SnRh4Co4Mn4Sb3 in P4mm by r²SCAN -> volume of the unit cell (16 atoms) 231.0 Å³, volume per atom 14.44 Å³
GaCuZr4C2 in P-6m2 by GGA-PBEsol -> cell volume 128.2 Å³, number of atoms in the cell 8
Nb2Fe5O12 in P1 by r2SCAN+U -> unit cell volume 212.4 Å³, number of formula units Z 1
Ag5Cl3I2 in Immm by GFN1-xTB (tight binding) -> cell volume 492.4 Å³, number of formula units Z 2, volume per atom 24.62 Å³
RbKNa2Bi2Si2O13C2 in P2 by r2SCAN+rVV10 -> conventional cell volume 632.5 Å³, number of atoms in the cell 46
Al2Zn3Zr in P4/mmm by r²SCAN -> cell volume 191.3 Å³, number of formula units Z 2
Cu2TlSe2 in I4/mmm by GGA-PBE -> unit-cell volume 218.8 Å³, number of atoms in the cell 10
Al4Fe3Mn in P4/mmm by r2SCAN+rVV10 -> volume of the conventional unit cell (8 atoms) 97.49 Å³, volume per atom 12.19 Å³
AgYSrTe3 in Cmcm by r2SCAN+rVV10 -> cell volume V (Z = 4) 733.7 Å³
AuCu3-type Pd3Mg by EAM (force field) -> cell volume 64.04 Å³, number of formula units Z 1
V8Co in R-3 by r²SCAN -> cell volume V (hexagonal axes, 27 atoms) 345.6 Å³
Rh3Zr2Hf in Immm by r²SCAN -> cell volume V (Z = 2) 214.1 Å³, volume per atom 17.84 Å³
IrPdCoNiSi2 in Pmm2 by OFR2 -> unit cell volume (Z = 1) 73.50 Å³
Sc4Se3S in R-3m by r2SCAN+rVV10 -> volume of the unit cell (hexagonal axes, 24 atoms) 468.2 Å³, volume per atom 19.51 Å³
InSc3O6 in R-3 by r²SCAN -> cell volume (hexagonal axes, Z = 3) 379.7 Å³
PbSi7C8 in P3m1 by GGA-PBE -> unit cell volume 183.0 Å³, number of formula units Z 1, volume per atom 11.44 Å³